Calculated properties

Task: estimate the PET-OMat-S (machine-learned potential) result for the Y-Pt-Sn compound YPt2Sn (space group P63/mmc).
Answer: unit cell volume (8 atoms) 164.2 Å³

Q: What does EAM (force field) give for TaWMo2 (space group Imm2)?
A: The unit cell volume (8 atoms) is 130.0 Å³ and the volume per atom is 16.26 Å³.

Task: estimate the HSE result for the La-Pd-Zn-Sn compound La4Pd4ZnSn3 (space group Pm).
Answer: unit cell volume 286.7 Å³ and number of formula units Z 1

Q: What does r²SCAN give for TiCdTeO6 (space group P-31c)?
A: The unit cell volume is 221.8 Å³ and the number of atoms in the cell is 18.

Task: estimate the SevenNet-l3i5 (machine-learned potential) result for TaSbO5 (space group I4mm).
Answer: unit cell volume 264.6 Å³, number of formula units Z 2 and volume per atom 18.90 Å³

Q: What does HSE give for Pb3SiO (space group Pm-3m)?
A: The unit cell volume is 120.9 Å³ and the number of formula units Z is 1.

Q: What does GGA-PBE give for K2PtF6 (potassium platinum fluoride) (space group P-3m1)?
A: The unit cell volume is 144.8 Å³, the number of atoms in the cell is 9 and the volume per atom is 16.09 Å³.

Task: estimate the r²SCAN result for ZrTaN2 (zirconium tantalum nitride) (space group C2/m).
Answer: unit cell volume 180.5 Å³ and number of atoms in the cell 16

Task: estimate the PET-OMAD-S (machine-learned potential) result for the Hf-Rh-Pb compound HfRhPb (space group Pnma).
Answer: unit cell volume 239.1 Å³ and number of atoms in the cell 12

Q: What does PET-OMAD-S (machine-learned potential) give for ordered PbSi0.5Ge1.5 (space group Cm)?
A: The unit cell volume is 332.1 Å³, the number of atoms in the cell is 12 and the volume per atom is 27.67 Å³.

Task: estimate the r2SCANh result for luzonite-type In0.25Ga0.75P.
Answer: unit cell volume (8 atoms) 171.4 Å³

Q: What does DFT-LDA give for Ag2ZnBr4 (space group I-4)?
A: The unit cell volume (14 atoms) is 371.2 Å³.

Q: What does PET-OMat-S (machine-learned potential) give for TaRh (space group Pmma)?
A: The unit cell volume (Z = 2) is 64.11 Å³ and the volume per atom is 16.03 Å³.

Task: estimate the HSEsol result for PbSnSe2 (lead tin selenide) (space group P4/nmm).
Answer: unit cell volume 218.8 Å³ and number of formula units Z 2

Task: estimate the r²SCAN result for ordered Cr2Ga0.5Al0.5C (space group P-6m2).
Answer: unit cell volume (8 atoms) 90.40 Å³ and volume per atom 11.30 Å³

Q: What does PBE+D3(BJ) give for HfPtS4 (hafnium platinum sulfide) (space group P2/m)?
A: The unit cell volume is 118.5 Å³ and the number of formula units Z is 1.

Q: What does GGA-PBEsol give for fcc Al?
A: The unit cell volume is 64.72 Å³, the number of atoms in the cell is 4 and the volume per atom is 16.18 Å³.

Q: What does GGA-PBEsol give for rock-salt HfN (space group Fm-3m)?
A: The unit cell volume (8 atoms) is 91.36 Å³.

Task: estimate the HSE result for RbZn4As3 (space group P4/mmm).
Answer: unit cell volume (8 atoms) 183.5 Å³ and volume per atom 22.94 Å³

Q: What does GGA-PBE give for ordered MgSn0.5Ge0.5O3 (space group R3)?
A: The unit cell volume (hexagonal axes, 30 atoms) is 320.8 Å³.

Q: What does r²SCAN give for NpRbSbO6 (space group Imma)?
A: The unit cell volume (36 atoms) is 608.0 Å³.

Q: What does r²SCAN give for Hf5RhIr4 (space group P4/mmm)?
A: The unit cell volume is 171.6 Å³ and the number of formula units Z is 1.

Task: estimate the HSE06+D3 result for Cs2MgGeS4 (space group P42/nnm).
Answer: unit cell volume (Z = 2) 415.8 Å³

Task: estimate the GGA-PBE result for ordered In0.5Al0.5Sb (space group P3m1).
Answer: unit cell volume 131.9 Å³ and number of atoms in the cell 4